Calculations on LuPtAu (space group No. 189) with r²SCAN yield a density of 16.02 g/cc, a decomposition energy ΔE$_d$ (compound minus competing phases) of 66 meV atom⁻¹, a cohesive energy per atom of 5.49 eV atom⁻¹ and a DOS(E$_F$) of 0.44 per eV per atom.